Simulation summary

Calculations on NiI (space group Fm-3m, cubic) with DFT (PBE) yield an average DOS within approximately ±0.2 eV of the Fermi level of 0.839 states/eV per atom, a mean carrier speed at the Fermi energy of 5.496 10⁵ m/s, a Drude plasma energy ħω_p averaged over directions of 6.165 eV and a directionally averaged resistivity–mean free path product of 8.148 10⁻¹⁶ Ω m². With r2SCAN meta-GGA, we obtain for a (110) film of TiFe (about 12 Å thick) a vacuum work function of 4.53 eV. Calculations on Ti2TcB2 (space group P4/mbm, tetragonal) with r2SCAN meta-GGA yield a ρ(300 K) of 11.1 micro-ohm cm. With DFT (PBEsol), we obtain for SrAgBi2O6 (space group Cmmm, orthorhombic) a magnetic moment of 0.00 Bohr magnetons per atom. Calculations on MgZnO2 (space group P-6m2) (-1% biaxial strain in the (0001) plane) with DFT (PBEsol) yield an average volume per atom of 11.1 Å³ per atom. With DFT (PBE), we obtain for Cu (+3% uniaxial strain along [111]) a basal-plane resistivity scaling figure of merit (ρ0λ) of 6.797 10⁻¹⁶ Ω m², a ρλ product along [001] of 6.897 10⁻¹⁶ Ω m², an energy difference ΔE with respect to the unstrained lattice of 6.330 meV/atom and a σ (uniaxial, tension positive) of 5.705 GPa. With r2SCAN meta-GGA, we obtain for RbLiHfTe3 (space group Cmcm, orthorhombic) an ε∞ of 8.54, a frequency of the lowest-lying optical mode of 28 cm-1, a maximum phonon frequency ω_max at Γ (with NAC) of 389 cm-1, a largest principal refractive index of 3.35 and a largest principal component of the Born dynamical charge on hafnium of 8.50 e. With DFT (PBEsol), we obtain for AlBAs2 (space group P-4m2, tetragonal) (+0.5% uniaxial strain along [100]) a bulk modulus B0 of 95 GPa. With r2SCAN meta-GGA, we obtain for GdZnBr5 (space group P4/n, tetragonal) a crystal density of 4.59 g/cc, an energy above the convex hull of competing phases of 44 meV/atom and an atomization energy per atom of 3.35 eV/atom. With derived from perturbation theory for the dielectric response (r2SCAN), we obtain for YSeF (space group Cmcm, orthorhombic) a largest minus intermediate principal index of refraction of 0.307. With r2SCAN meta-GGA, we obtain for CaPr2S4 (space group I-42d, tetragonal) a crystal density of 4.66 g/cc and an energy above the convex hull of competing phases of 14 meV/atom. With r2SCAN+rVV10, we obtain for Li3Pd4In4 (space group Pm, monoclinic) a crystal density of 7.90 g/cc, an atomization energy per atom of 3.56 eV/atom and a total density of states (TDOS) at EF of 0.356 per eV per atom.